Computed values

crystal  space group  theory  remark  result
A15 triniobium aluminide  Pm-3n  GGA-PBEsol  -  cell volume (8 atoms) 136.1 Å³
LaPt2SbAs  P4/nmm  HSE  -  cell volume 211.1 Å³; number of formula units Z 2; volume per atom 21.11 Å³
calcium hafnium sulfide (Ca6HfS8)  Fm-3m  r²SCAN  -  cell volume 1443 Å³; number of atoms in the cell 60
AgF2  Cmce  r2SCAN+rVV10  -  cell volume (Z = 4) 162.8 Å³; volume per atom 13.57 Å³
alpha-quartz germanium oxide  P3221  GGA-PBE  -  cell volume (Z = 3) 130.0 Å³
ordered GaAs0.75P0.25  P-43m  r²SCAN  -  cell volume 176.6 Å³; number of atoms in the cell 8; volume per atom 22.08 Å³
CoRhPt2Sn4 intermetallic  P2/m  r²SCAN  -  cell volume 153.0 Å³; number of atoms in the cell 8; volume per atom 19.12 Å³
CuAu-I-type platinum manganese  -  AM05  -  cell volume 27.76 Å³; number of atoms in the cell 2; volume per atom 13.88 Å³
Cd4Al2AsPN8  Pm  GGA-PBEsol  -  cell volume (16 atoms) 198.2 Å³
LiMg2AlTe4  Pc  HSEsol  -  cell volume 497.8 Å³; number of atoms in the cell 16; volume per atom 31.11 Å³
potassium manganese hydride (K2MnH6)  Fm-3m  SevenNet-0 (machine-learned potential)  -  cell volume 507.5 Å³; number of formula units Z 4
Ga4SbAsP2  Pc  r2SCAN+rVV10  -  cell volume 360.5 Å³; number of atoms in the cell 16
tungsten molybdenum nitride (W3MoN4)  P3m1  GGA-PBE  -  cell volume 95.14 Å³; number of formula units Z 1; volume per atom 11.89 Å³
AgGe4Te5  I4/mmm  r²SCAN  -  cell volume (Z = 2) 520.2 Å³
Cs2RbCu3P2  R-3m  r²SCAN  -  cell volume (hexagonal axes) 678.2 Å³; number of formula units Z 3
silver copper vanadium oxide (Ag9Cu3V4O16)  P1  r²SCAN  -  cell volume (32 atoms) 438.1 Å³
beta-InSe  P63/mmc  r2SCAN+rVV10  -  cell volume 236.6 Å³; number of formula units Z 4; volume per atom 29.57 Å³
NbPb2CGe2  I-4m2  GGA-PBEsol  -  cell volume 267.7 Å³; number of atoms in the cell 12; volume per atom 22.31 Å³
hafnium zirconium tungsten carbide (HfZrW2C4)  P2/m  HISS  -  cell volume 89.06 Å³; number of formula units Z 1; volume per atom 11.13 Å³
PtCu intermetallic  P-6m2  GGA-PBE  -  cell volume (2 atoms) 28.01 Å³; volume per atom 14.01 Å³
Ge5Te6  R-3m  r2SCAN+rVV10  -  cell volume (hexagonal axes, 33 atoms) 888.3 Å³
NiTiGe2O7  P1  r2SCAN+U  -  cell volume 126.1 Å³; number of formula units Z 1
caesium selenocyanate  P4/nmm  r2SCAN+rVV10  -  cell volume (8 atoms) 231.3 Å³
sodium protactinium arsenide (NaPaAs2)  R-3m  r2SCAN+rVV10  -  cell volume (hexagonal axes) 309.2 Å³; number of atoms in the cell 12
B2 HfRu  -  r²SCAN  -  cell volume 33.58 Å³; number of formula units Z 1; volume per atom 16.79 Å³
Ba2Pb2HfZr3O12  P-4m2  SevenNet-l3i5 (machine-learned potential)  -  cell volume 300.7 Å³; number of atoms in the cell 20
TaMo4 intermetallic  I4/mmm  r2SCAN+SOC  -  cell volume 160.6 Å³; number of formula units Z 2
MgGa2GeN4  I-4  r²SCAN  -  cell volume 184.2 Å³; number of formula units Z 2
Mg2PbGeAs4  I-4  MACE-MPA-0 (machine-learned potential)  -  cell volume (Z = 2) 448.1 Å³; volume per atom 28.00 Å³
Co3Fe5 intermetallic  Pmm2  GGA-PBEsol  doubtful: it relaxed to a cell whose proportions differ from the given one's by over 8%  cell volume (Z = 1) 80.41 Å³
TaFeRhPt intermetallic  Pmmm  r²SCAN  -  cell volume 57.68 Å³; number of atoms in the cell 4
RbAu4In6 intermetallic  P-6m2  GGA-PBEsol  -  cell volume 253.7 Å³; number of formula units Z 1